Computed values

| crystal | symmetry | theory | remark | result |
|---|---|---|---|---|
| B2SbAs | #122 | hybrid DFT (HSE06) | - | total spin moment per formula unit 0.00 μB |
| YCr2GeSi | #107 | DFT (PBEsol) | not the ground state | magnetic moment 1.11 μB per formula unit |